DFT results

Q: What does PET-OMat-S+D3(BJ) (machine-learned potential) give for Mg3ZnO4 [Pmmm]?
A: The unit cell volume is 75.98 Å³ and the number of formula units Z is 1.

Task: estimate the LAK result for PtTa4C4Sn [P3m1].
Answer: unit cell volume (10 atoms) 163.0 Å³ and volume per atom 16.30 Å³

Q: What does DFT (LDA) give for cubic Mg2Sn?
A: The volume of the unit cell is 295.4 Å³, the number of atoms in the cell is 12 and the volume per atom is 24.62 Å³.

Task: estimate the DFT (r2SCAN) result for NiAgBi4 [P4/mmm].
Answer: volume of the conventional unit cell (6 atoms) 160.2 Å³

Task: estimate the PW91 result for wurtzite GaSb.
Answer: cell volume 121.2 Å³ and number of formula units Z 2

Q: What does SevenNet-l3i5 (machine-learned potential) give for PbSn4Se5 [I4/mmm]?
A: The unit cell volume is 566.1 Å³ and the number of formula units Z is 2.

Q: What does DFT (r2SCAN) give for Mn2Zn [I4/mmm]?
A: The volume of the conventional unit cell is 85.56 Å³, the number of formula units Z is 2 and the volume per atom is 14.26 Å³.

Task: estimate the r2SCAN+U result for CuVO3 [C2/c].
Answer: unit cell volume 486.0 Å³, number of formula units Z 8 and volume per atom 12.15 Å³

Task: estimate the DFT (r2SCAN) result for delta′-Ti2N [I41/amd].
Answer: unit cell volume (12 atoms) 150.8 Å³ and volume per atom 12.57 Å³

Task: estimate the vdW-DF result for AgCuAl2 [Cm].
Answer: volume of the unit cell (Z = 2) 130.6 Å³

Task: estimate the DFT (r2SCAN) result for LuPaO4 [R-3m].
Answer: cell volume (hexagonal axes, 18 atoms) 228.1 Å³

Task: estimate the DFT-PBEsol result for BaMnSb2 [I4/mmm].
Answer: conventional cell volume (16 atoms) 460.0 Å³

Task: estimate the DFT-PBEsol result for SrAl2HfO6 [P4/mmm].
Answer: cell volume 99.17 Å³ and number of formula units Z 1

Task: estimate the rVV10 result for C22H12N2O2S [P-1].
Answer: volume of the conventional unit cell (78 atoms) 773.5 Å³

Q: What does hybrid DFT (HSE06) give for SrPb4Se4S [Immm]?
A: The unit-cell volume is 581.7 Å³, the number of formula units Z is 2 and the volume per atom is 29.09 Å³.

Task: estimate the PBE+U result for Li2Ni2SnO6 [Cmce].
Answer: cell volume V (Z = 4) 473.0 Å³